First-principles data

Crystal; Space group; Functional; Result
K4PbCl6; R-3c; r²SCAN+rVV10; "principal EFG component Vzz at the Pb site -1.75 ×10²¹ V/m²; Pb-site field-gradient asymmetry parameter 0.00; principal EFG component Vzz at the Cl site 3.72 ×10²¹ V/m²; Cl-site field-gradient asymmetry parameter 0.35; magnitude of e²qQ/h at the Cl site 7.36 MHz; highest ν_NQR(Cl) 3.75 MHz"
Co2Ag2CuRh; C2/m; PET-OMat-S (machine-learned potential); ΔEf 0.27 eV atom⁻¹